{"formula": "YPS4", "sg": "P-1", "xc": "G0W0 from r2SCAN (with r2SCAN's spin-orbit coupling added)", "calculated G0W0+SOC direct band gap [eV]": 3.69, "lowest direct bandgap relative to the fundamental bandgap (one-shot GW with spin-orbit interaction) [eV]": 0.09}
{"formula": "amorphous Ge40S34Se26", "xc": "r2SCAN+rVV10", "remark": "a learned potential made the glass", "mass per unit volume [g cm⁻³]": 3.73}
{"formula": "interface of Si1−xGex (x = 0.40625) with Si0.03125Ge0.84375Sn0.125 (substrate: Ge(110))", "xc": "HSE06 + SOC", "conduction band offset ΔE_c (positive if lower in Si0.59375Ge0.40625) [eV]": 0.030, "valence band offset ΔE_v (positive if lower in Si0.03125Ge0.84375Sn0.125) [eV]": -0.592, "calculated energy gap of Si0.59375Ge0.40625 [eV]": 0.870, "calculated energy gap of Si0.03125Ge0.84375Sn0.125 [eV]": 0.308}
{"formula": "I-42d MgSiAs2(110) on I-42d CdSiAs2(110)", "xc": "r2SCAN+rVV10", "ideal work of adhesion [J m⁻²]": 1.63, "minimum distance across the interface [Å]": 2.36, "interface dipole [eV]": -0.18}
{"formula": "Y8CoIn3", "sg": "P63mc", "case": "(10-11) surface, ending in Y over 2 In", "xc": "r²SCAN", "work function φ [eV]": 3.45}
{"formula": "monoclinic Ba3Ti4O9", "sg": "C2", "xc": "r2SCAN+U shifted to the HSE06 gap", "calculated optical absorption onset relative to E_g [eV]": 0.04, "direct absorption onset at α = 10 μm⁻¹ [eV]": 2.04, "linear absorption coefficient (direct transitions, 589 nm) [per μm]": 14, "ideal solar conversion efficiency of a 0.5 micron thick PV cell without phonon-assisted absorption [%]": 26.7}
{"formula": "trigonal In2TeO6", "sg": "P321", "xc": "G0W0 from r2SCAN", "calculated difference between the direct and fundamental G0W0 band gaps without excitonic effects [eV]": 0.00}
{"formula": "monoclinic Ag8In8Te15Cl", "sg": "C2", "xc": "HSEsol", "calculated band-gap energy [eV]": 0.00}